Calculated properties

V6N [No. 162] | PBEsol+DMFT | Sommerfeld coefficient γ: 30.205 mJ/(mol K²)
Na2ZnGeO4 [Pc] | DFT-r2SCAN | S_vib(50 K): 12.8 J/(mol K) | S_vib(100 K): 46.4 J/(mol K) | S_vib(200 K): 116.0 J/(mol K) | S_vib(298 K): 173.6 J/(mol K) | S_vib(600 K): 294.4 J/(mol K) | S_vib(1000 K): 392.0 J/(mol K)
Ag2CoCr2S6 [C2/m] | DFT-r2SCAN | energy above the convex hull: 68 meV per atom | cohesive energy (E_coh): 3.80 eV per atom | N(EF): 0.07 per eV per atom | bare Sommerfeld coefficient: 1.8 mJ/(mol K²) | crystallographic density Dx: 4.44 g/cm^3
K2SiP2 [No. 72] | r2SCAN+rVV10 | heat capacity Cv at 50 K: 35.5 J/(mol K) | heat capacity Cv at 100 K: 70.0 J/(mol K) | heat capacity Cv at 200 K: 100.0 J/(mol K) | heat capacity Cv at 298 K: 111.5 J/(mol K) | heat capacity Cv at 600 K: 121.0 J/(mol K) | heat capacity Cv at 1000 K: 123.5 J/(mol K)